BaGe$_4$Rh$_2$S$_6$ (space group Pbca, no. 61), O incorporated on the S sublattice ($\mathrm{O_{S}}$), 8c (0.01, 0.11, 0.96) / r²SCAN with HSE06 band edges / zero phonon line (hole capture at charge -2) 1.22 eV / relaxation energy (hole capture at charge -2) 0.49 eV / mean phonon energy (hole capture at charge -2) 27 meV / classical barrier to nonradiative capture (hole capture at charge -2) 0.27 eV / emission peak if radiative (hole capture at charge -2) 0.73 eV / emission width at 300 K (hole capture at charge -2) 0.39 eV
monoclinic Ga$_2$O$_3$, As incorporated on the O sublattice ($\mathrm{As_{O}}$), 4i site, fractional coordinates 0.5, 0, 0.76, growth regime where this defect forms most readily / r²SCAN with HSE06 band edges (remark: further charges may be stable) / formation energy with Fermi level at valence band top (charge +2) -0.31 eV / formation energy with Fermi level at valence band top (charge 0) 4.22 eV / formation energy with Fermi level at valence band top (charge -1) 8.25 eV